Computed values

r²SCAN+rVV10 gives AuGa5Te8 [C2] an effective mass of electrons along the crystallographic c axis of 0.13 m0, a me*[100] of 0.20 m0 and a me* along b of 0.23 m0.
r²SCAN+U gives MgV2O2F6 [C2] a me* along b of 2.3 m0 and a conduction-band effective mass at 5° from the c axis of 14 m0.
r²SCAN+rVV10 predicts that Na3Nd2TmTe6 [C2/m] has a me* along b of 0.40 m0, a me*[100] of 0.41 m0 and an effective mass of electrons along the ab-plane normal of 0.60 m0.
r²SCAN+rVV10 gives C8H12CuN4O6V2 [P21/c] a me* (20° from a*) of 6.2 m0 and a me* along b of 25 m0.
r²SCAN+rVV10 predicts that Ge3Te2Se [Pmmn] has a me* along b of 0.15 m0, a me*[100] of 0.17 m0 and an effective mass of electrons along the crystallographic c axis of 0.18 m0.
r2SCAN meta-GGA predicts that La4Au2O9 [Pbcn] has an effective mass of electrons along the crystallographic c axis of 1.7 m0, a me*[100] of 3.0 m0 and a me* along b of 5.2 m0.
r²SCAN+U gives pseudobrookite-type iron dititanate a me*[100] of 1.3 m0 and an effective mass of electrons along the crystallographic c axis of 3.9 m0.
r²SCAN+U gives LiV(HPO4)2 [P21212] an effective mass of electrons along the crystallographic c axis of 1.3 m0.
r2SCAN meta-GGA predicts that Pr2ThS5 [Pnma] has a me* along b of 0.55 m0, a me*[100] of 0.61 m0 and an effective mass of electrons along the crystallographic c axis of 1.0 m0.
r²SCAN+rVV10 gives C17H18N2O [P-1] an electron effective mass along a direction 19° from [100] of 6.6 m0, an electron effective mass in a direction tilted 23 degrees from the perpendicular to the ab plane of 22 m0 and an electron effective mass at 18° from the b axis of 24 m0.
r²SCAN+rVV10 gives C6H8CaO7 [C2/m] an effective mass of electrons along the crystallographic c axis of 2.4 m0, a me* along b of 19 m0 and a me* (⊥ bc) of 30 m0.
r2SCAN meta-GGA gives cesium fluoroborate (CsBF4) [Pnma] a me* along b of 0.53 m0, an effective mass of electrons along the crystallographic c axis of 0.56 m0 and a me*[100] of 0.58 m0.